We ran HSE06 on the copper indium titanium telluride CuInTiTe3 (No. 11) and found that its calculated energy gap including spin-orbit interaction is 0.05 eV.
When Sr2PtP3 (Fmmm) is calculated with HSE06, the calculated energy gap including spin-orbit interaction is 0.00 eV.